With r²SCAN+rVV10 with HSE06 band edges, we obtain for P63/mmc Ti3Al(10-10) on P21212 As2SO6(001) (remark: this method failed a lab check: a barrier's change between two metals on one substrate) an electron barrier of 3.38 eV and a hole barrier of 2.34 eV. Calculations on ML MoSi2N4 contacted by 1T-TaS2 with r²SCAN+rVV10 with HSE06 band edges (remark: this method failed a lab check: a barrier's change between two contacts, against spectra) yield an electron barrier of 1.566 eV and a hole barrier of 0.811 eV. Calculations on a HfSi2 contact to Si(100), with As segregated at the interface with r²SCAN with HSE06 band edges (remark: this method failed a lab check: a barrier's change on adding atoms) yield an electron barrier of 0.129 eV and a hole barrier of 0.990 eV. Calculations on a La4Rh3 contact to Cd2SeTe(001) with r²SCAN with HSE06 band edges (remark: this method failed its lab check) yield an electron barrier of -0.32 eV and a hole barrier of 1.42 eV. With r²SCAN+rVV10 with HSE06 band edges, we obtain for the interface between Ag(001) and HfO2(210) (polar orthorhombic hafnia structure) an electron barrier of 2.60 eV. Calculations on ML SnSe contacted by ZrC(100) with r²SCAN+rVV10 with HSE06 band edges (remark: the sheet didn't stay whole; this method failed a lab check: a barrier's change between two contacts, against spectra) yield an electron barrier of 0.954 eV and a hole barrier of 0.591 eV. Calculations on a Ti3Au contact to InGaAs2(001) with r²SCAN with HSE06 band edges (remark: this method failed its lab check) yield an electron barrier of -0.10 eV and a hole barrier of 0.62 eV. With r²SCAN with HSE06 band edges, we obtain for a Nb3In contact to Ge(111) (remark: this method failed its lab check) an electron barrier of 0.50 eV and a hole barrier of 0.16 eV. With r²SCAN with HSE06 band edges, we obtain for a Sr contact to Ge(111) an electron barrier of 0.648 eV and a hole barrier of 0.00486 eV. Calculations on ML InSe contacted by TaC(100) with r²SCAN+rVV10 with HSE06 band edges (remark: this method failed a lab check: a barrier's change between two contacts, against spectra) yield an electron barrier of 0.00359 eV and a hole barrier of 2.41 eV. With r²SCAN+rVV10 with HSE06 band edges, we obtain for P4/mmm TiAl(110) on C2/c ZrMo2O8(001) (remark: this method failed a lab check: a barrier's change between two metals on one substrate) an electron barrier of 0.478 eV and a hole barrier of 3.85 eV. Calculations on a TiSi2(111) [Fddd] contact on cubic PbTiO3(100) with r²SCAN+rVV10 with HSE06 band edges (remark: this method failed a lab check: a barrier's change between two metals on one substrate) yield an electron barrier of 0.23 eV and a hole barrier of 2.47 eV.